Within r²SCAN+rVV10, the 121Sb nuclear gamma resonance (NGR) spectrum of S5Sb2Sr2 [No. 46] is found to have a mean isomer shift δ with respect to InSb of -5.18 mm/s.